Calculated properties

r²SCAN predicts that Ca3Pd2Ga2 [Pbcm] has an elastic shear modulus of 27 GPa and a Young's modulus (Y) of 71 GPa.

r²SCAN+rVV10 gives RbGdMnSe3 [Cmcm] a magnetic moment of 0.00 μB per atom.

r²SCAN predicts that Ca3Rh2Si4 [C2/m] has an unscreened free-carrier plasma energy ħω_p of 3.24 eV, a smallest eigenvalue of the unscreened plasma frequency tensor of 1.88 eV, a lowest bulk plasmon energy of 15.22 eV, a solar energy absorption of an opaque layer of 50 %, a visible light transmittance of a 10 nm film of 34 % and a width of the hyperbolic region of 0.00 eV.

r²SCAN+D3(BJ) predicts that a sheet of orthorhombic SiAs2 [Pbam] (2 layers) has an E_vac − E_VBM of 5.30 eV.

PBEsol gives HfCoZn [Cmcm] a mean atomic volume of 14.6 Å3/atom.

r²SCAN gives CaIrZnIn [Cmc2_1] a Bader partial charge averaged over Ca sites of 1.39 e, a Bader partial charge averaged over Ir sites of -1.54 e, a Bader partial charge averaged over Zn sites of 0.06 e and a Bader partial charge averaged over In sites of 0.10 e.

r²SCAN predicts that AgCrTiS4 [I212121] has an Ag-site Vzz of -1.86 ×10²¹ V/m², an asymmetry parameter of the electric field gradient at Ag of 0.47, a Cr-site Vzz of -0.95 ×10²¹ V/m², an asymmetry parameter of the electric field gradient at Cr of 0.28, a magnitude of the Cr quadrupole coupling constant of 3.46 MHz and a highest pure quadrupole resonance frequency of chromium of 1.75 MHz.

r²SCAN gives La2Pt6P [C2/m] a (ρλ)_max (worst transport axis) of 30.3 ×10⁻¹⁶ Ω m².

r²SCAN predicts that Sc6MgZr3 [P2_1/m] has a Mg-site Vzz of 1.03 ×10²¹ V/m², an asymmetry parameter of the electric field gradient at Mg of 0.18, a magnitude of the Mg quadrupole coupling constant of 4.94 MHz and a highest pure quadrupole resonance frequency of magnesium of 1.47 MHz.

r²SCAN shifted to the HSE06 gap predicts that LiLa2PuS5 [Cmc2_1] has a n(0) of 2.53, a high-frequency dielectric constant of 6.38, a refractive index at 589 nm of 2.74, a static electronic birefringence of 0.034, a Δn at 589 nm of 0.287 and a threshold energy for direct absorption of 1 per micrometer of 1.83 eV.

r²SCAN gives the point defect Va_{Br}^{×} in Ba2AsBr [R-3m] a change in total cell magnetization due to one vacancy of 1 Bohr magnetons.

diffusion Monte Carlo on cohesion (with LDA's fixed nodes) gives Mg3Si9B36C [R3m] a DMC cohesive energy of 5.64 eV atom⁻¹.

r²SCAN gives Mg2PtGe2 [C2/m] a real permittivity ε′ at 633 nm of 4.9 and an imaginary relative permittivity (2nk) at 633 nm of 18.

r²SCAN gives the point defect Cl_{Te} (site 1 of 3) in Sr6SeTe5 [C2/m] (substituted fraction x = 1/15) a calculated largest energy gap near the Fermi level of 2.231 eV and a calculated energy separation between the highest filled and lowest empty states of 0.000 eV.

r²SCAN with spin–orbit coupling predicts that mobile electrons in K2Li(NH2)3 [P4_2/m] has a max. power factor/τ (T = 300 K) of 3.0 ×10¹⁰ W/(m K² s), a max. power factor/τ (T = 600 K) of 8.4 ×10¹⁰ W/(m K² s) and a max. power factor/τ (T = 900 K) of 15 ×10¹⁰ W/(m K² s).

r²SCAN predicts that BaSr2Cd4 [Immm] has an interband contribution to ε2 at 3 eV of 3.3 and an interband contribution to ε2 at 5 eV of 3.1.

r²SCAN predicts that Y2Pt6CuB [R-3m] has a ΔHf of -0.87 eV atom⁻¹.

r²SCAN predicts that NdPd2Ge [Pnma] has an intensity reflection coefficient at 450 nm of 45 %, an intensity reflection coefficient at 550 nm of 55 %, an intensity reflection coefficient at 633 nm of 56 % and an intensity reflection coefficient at 650 nm of 56 %.

MACE-MPA-0 (machine-learned potential) gives Co5NiSi6 [C2/m] (remark: without LO-TO splitting) a highest Γ-point phonon frequency of 397 cm^-1.

r²SCAN gives strontium monoxide [P6_3/mmc] (with the lattice vectors of BaO) an average nearest-neighbor distance of 2.619 Å and a ⟨dNN⟩ (Sr site, 5-fold coordination) of 2.687 Å.

r²SCAN and r²SCAN+rVV10 gives BaYCuTe2Se [Cmcm] a largest ωLO among the polar modes of 214 cm^-1.

HSE06 predicts that Mo2TiSi3 [Amm2] (uniaxial [010] strain of -0.75%) has a softest optical mode frequency at q = 0 (negative if unstable) of 120.6 cm^-1.

r²SCAN predicts that Sr2Ga3Ge [Pmm2] has an interband contribution to ε2 at 3 eV of 14 and an interband contribution to ε2 at 5 eV of 6.8.

PET-OMAD-S (machine-learned potential) gives Hf3Zr2N4 [C2/m] (under 2.5 GPa) a mean atomic volume of 12.7 Å3/atom.